[r2SCAN+rVV10 shifted to the HSE06 gap] ZrAgKTe₃ [P2₁/m]: theoretical blueshift of the absorption onset from the bandgap = 0.32 eV, threshold energy for direct absorption of 10 per micrometer = 1.58 eV, α_direct at λ = 589 nm = 12 per μm, ideal solar cell efficiency η (thickness L = 0.5 μm, direct absorption) = 14.7 %
[r2SCAN+DMFT at 600 K with a fixed double counting, paramagnetic] CoPd5Si2 [Pmc21], double counting: fixed, bands: r2scan, kelvin: 600: PM-state E_gap (DMFT) = 0.0 eV, largest DMFT instantaneous on-site magnetic moment (z component) = 1.56 μB
[hybrid DFT (HSE06)] Sn₂InCsF₈ [P-1]: theoretical VBM–CBM gap = 4.42 eV
[r2SCAN+rVV10] TiBa₄Sb₄ [P4₂/nmc], hole self-trapping (remark: no self-trapped carrier was found): self-trapping energy = 0.00 eV
[r2SCAN+rVV10 with HSE06 band edges] tetragonal WO₃(001) with a CrB-type NiB(110) overlayer (remark: this method failed a lab check: a barrier's change between two metals on one substrate): n-type barrier height = -0.849 eV, p-type barrier height = 2.51 eV
[r2SCAN+U] FeBiSbO₆ [P-3], temperature: 600 K: upper cut-off frequency enclosing 50% of the integrated spectral thermal conductivity κ(ω) for 100 nm grains = 62 cm⁻¹, upper cut-off frequency enclosing 90% of the integrated spectral thermal conductivity κ(ω) for 100 nm grains = 236 cm⁻¹
[r2SCAN+U] Mn₇YO₁₂ [Im-3]: λ_dip (reflectance) = 620 nm, reflectance at the dip = 5 %
[DFT (r2SCAN)] AlN [P4₂/mnm]: compression modulus = 199 GPa; vs experiment: AlN (wurtzite, P63mc): bulk modulus 208 GPa
[HSE06 + SOC] zeta-Nb₂O₅, holes: thermoelectric power (TEP) at 900 K with doping of 1e+18 per cubic centimetre = 802 uV/K, thermoelectric power (TEP) at 900 K with doping of 1e+19 per cubic centimetre = 604 uV/K, thermoelectric power (TEP) at 900 K with doping of 1e+20 per cubic centimetre = 406 uV/K, thermoelectric power (TEP) at 900 K with doping of 1e+21 per cubic centimetre = 216 uV/K
[DFT (r2SCAN)] IrF3 [R-3c], (10-10) surface, 4.3 Å film: specific surface energy = 1.11 J/m2
[r2SCAN+rVV10] Y3As2 [Pnma]: theoretical VBM–CBM gap = 0.00 eV
[DFT-PBEsol] Pd₃AuW₂ [Pmm2], +2.4% strain along [001], no Poisson relaxation: theoretical VBM–CBM gap = 0.00 eV
[MACE-MPA-0 (machine-learned potential)] ZnPd₂Ni₅ [I4/mmm]: lowest zone-center optical phonon frequency (negative if imaginary) = 119.6 cm⁻¹
[DFT (r2SCAN)] Pd₅Sr₂As₂ [P4/mmm]: product of resistivity and electron mean free path along the least favourable axis = 18.3 ×10⁻¹⁶ Ω m²
[DFT (r2SCAN)] low-temperature argyrodite Li₆AsS₅I: wavenumber of the highest-lying longitudinal polar phonon = 490 cm⁻¹
[DFT (r2SCAN)] FeCrNbTa [P4mm]: shear modulus μ = 73.5 GPa, tensile modulus = 196 GPa, Poisson's ratio σ = 0.33, density ρ = 10.9 g/cc, bulk modulus of elasticity = 195 GPa, Ranganathan–Ostoja-Starzewski anisotropy index = 0.59